Calculated properties

| crystal | symmetry | case | method | remark | calculated band gap [eV] | lab value |
|---|---|---|---|---|---|---|
| Sr2CaUN4 | P2/m | - | HSE06 | - | 1.88 | - |
| YCd2Al2 | I4/mmm | - | GAM | - | 0.00 | - |
| Rb2Na2ThTe4 | C2/m | - | HSE06 | - | 2.09 | - |
| CsCdInF6 | Imma | - | HSE06 | - | 5.41 | - |
| BaNi3As2 | C2/m | - | r²SCAN | - | 0.00 | - |
| HfNb3C2P2 | P3m1 | - | BEEF-vdW | - | 0.00 | - |
| Ta2CrRuN2 | P4mm | - | mBEEF | - | 0.00 | - |
| cadmium diarsenide (CdAs<sub>2</sub>) | I4<sub>1</sub>22 | +2% biaxial strain in (110), no Poisson relaxation | LDA | doubtful: the gap is so narrow that the bands may be crossed or inverted | 0.11 | unstrained CdAs2 (I4122): band gap = 1.0 eV (298 K) |
| CsRbK2Sb2O5 | Cm | - | HSE06 | - | 4.01 | - |
| titanium (Ti) | P6/mmm | under +1.2% shear between [11-20] and [1-100] | HSE06 | - | 0.00 | unstrained Ti (hexagonal): band gap = 0 eV (a metal, no gap) |
| Cu5(SeO3)4Cl2 | P21/c | - | r2SCAN+U | - | 1.83 | - |
| NaTlMgF<sub>6</sub> | P4<sub>2</sub>nm | - | HSE06 | - | 5.47 | - |
| Mo<sub>4</sub>GaAlC<sub>2</sub> | P-6m2 | - | r²SCAN | - | 0.00 | - |
| copper cyanide (CuCN) | P6mm | same cell size and shape as AuCN | HSE06+D3(BJ) | - | 2.59 | - |
| C<sub>18</sub>H<sub>15</sub>BrO<sub>3</sub> | P2<sub>1</sub> | - | HSE06 | - | 3.76 | - |
| Cs2LiAsBr6 | Fm-3m | - | HSE06 | - | 3.01 | - |
| KBaCu<sub>4</sub>S<sub>4</sub> | Cmmm | - | r²SCAN | - | 0.00 | - |
| MnMoF<sub>6</sub> | P-1 | - | HSE06 | - | 2.28 | - |
| SbICl<sub>4</sub> | P1 | - | HSE06 | - | 1.74 | - |
| Ta<sub>5</sub>Ga | Cmmm | - | r²SCAN | - | 0.00 | - |
| GeI4 | I-42m | - | PBEsol+D3(BJ) | - | 0.92 | - |
| LiFeGeO<sub>4</sub> | Imma | - | HSE06 | - | 2.93 | - |
| silver aluminum disulfide (AgAlS<sub>2</sub>) | P3m1 | - | HSE06 | - | 2.85 | AgAlS2 (chalcopyrite, I-42d): band gap = 3.13 eV |
| Nb<sub>2</sub>MoRu | P4/mmm | - | r²SCAN | - | 0.00 | - |
| Mg2CdTe3 | Cc | - | r²SCAN | - | 2.37 | - |
| Ti<sub>3</sub>Co<sub>4</sub>Ge<sub>2</sub>Si<sub>2</sub> | Immm | - | r²SCAN | - | 0.00 | - |
| MgZn(CN2)2 | I212121 | - | HSE06 | - | 5.14 | - |
| barium carbonate (BaCO<sub>3</sub>) | Cmcm | - | r²SCAN | - | 4.56 | - |
| Sc5Ge4 | Cmce | - | r²SCAN | - | 0.00 | - |
| MgCd2HgTe4 | P-42m | - | HSE06 | - | 1.42 | - |
| Zn<sub>2</sub>GaAsO<sub>6</sub> | C2/c | - | HSE06 | - | 3.92 | - |
| VRuB3 | Cmcm | - | r²SCAN | - | 0.00 | - |